Calculated properties

TlGeCl3 (R-3) by DFT (PBE) => net moment 0.00 μB/formula unit